DFT results

TiN(100)/Ru(10-10) interface by r2SCAN+rVV10 -> work of separation per unit area 3.09 J/m^2, shortest distance across the interface 2.13 Å, ΔΦ (TiN relative to Ru) -2.07 eV
PbS(110)/Th2N2Te(103) interface by r2SCAN+rVV10 -> work of separation per unit area 0.85 J/m^2, shortest distance across the interface 2.33 Å, interface dipole Δ 0.16 eV
Pb(111) on a Ti-terminated 211 MAX-type Ti2AlC(0001) substrate by r2SCAN+rVV10 -> interface separation energy 2.76 J/m^2, W_adh (upper limit 2 × metal surface energy) 0.93 J/m^2, contact angle 0 degrees, interface distance d_int 2.47 Å
CdSnP2(101)/CuInSe2(101) interface, fit 2 by r2SCAN+rVV10 -> work of separation per unit interface area 0.98 J/m^2, minimum film–substrate interatomic distance 2.17 Å, interface dipole Δ -0.21 eV
Fm-3m NaCl(110) on Pnma Bi2S3(100) by r2SCAN+rVV10 -> work of separation per unit area 0.33 J/m^2, shortest distance across the interface 3.05 Å, interface dipole Δ -0.06 eV
LuPd(110)/SnSe2(0001) interface by r2SCAN+rVV10 (remark: this method failed a lab check: work of separation) -> work of separation per unit area 2.36 J/m^2
BiInO3(010)/CuInSe2(110) interface by r2SCAN+rVV10 -> work of separation per unit area 1.07 J/m^2, shortest distance across the interface 2.04 Å, interface dipole Δ -0.861 eV
ZrNi3(10-11)/Th3N4(0001) interface by r2SCAN+rVV10 (remark: this method failed a lab check: work of separation) -> work of separation per unit area 2.48 J/m^2
ScB2(10-11)/GdGaO3(001) interface by r2SCAN+rVV10 (remark: this method failed a lab check: work of separation) -> work of separation per unit area 2.44 J/m^2
LaCuO2(11-20)/GaF3(11-20) interface by r2SCAN+rVV10 -> work of separation per unit area 1.32 J/m^2, shortest distance across the interface 1.82 Å, interface dipole Δ -2.99 eV
PdCoO2(0001)/Ti2O(10-10) interface, fit 2 by r2SCAN+rVV10 -> work of separation per unit area 6.60 J/m^2, shortest distance across the interface 2.08 Å, ΔΦ (PdCoO2 relative to Ti2O) 4.13 eV
Ag3Sn(100)/LaCu2(10-11) interface by r2SCAN+rVV10 -> work of separation per unit area 1.93 J/m^2, shortest distance across the interface 2.56 Å, ΔΦ (Ag3Sn relative to LaCu2) 1.39 eV